First-principles data

Na₆Sn₂S₇ (C2/c, monoclinic) was studied in r²SCAN, where its elastic modulus c46 equals -4.3 GPa.